When CaIrSi2 in Cmcm is calculated with r2SCAN meta-GGA, the cell volume V is 292.0 Å³ and the number of atoms in the cell is 16.
When Cs3Na3As2 in P3m1, #156 is calculated with r2SCAN meta-GGA, the cell volume V is 311.1 Å³, the number of formula units Z is 1 and the volume per atom is 38.89 Å³.